Simulation summary

Q: What does r2SCAN+U give for CsNiO2 [Fd-3m, no. 227]?
A: The ρ_calc is 5.06 g/cm³ and the energy relative to competing phases is 97 meV atom⁻¹.